Simulation summary

BiGdI₆ (space group R3)
functional: r2SCAN+rVV10
theoretical monolayer E_g,dir − E_g: 0.04 eV
ionisation energy of a free-standing layer: 6.81 eV
work function difference ΔΦ between the two faces of a free-standing layer: 0.00 eV
theoretical band gap increase from bulk to freestanding monolayer: 0.12 eV
net magnetic moment per unit area of a freestanding monolayer: 14.0 μB per nm²

Sc₂CI₂ (space group R3̄m)
functional: r2SCAN+rVV10
theoretical monolayer E_g,dir − E_g: 1.05 eV
ionisation energy of a free-standing layer: 4.88 eV
work function difference ΔΦ between the two faces of a free-standing layer: 0.00 eV
theoretical band gap increase from bulk to freestanding monolayer: 0.05 eV
net magnetic moment per unit area of a freestanding monolayer: 0 μB per nm²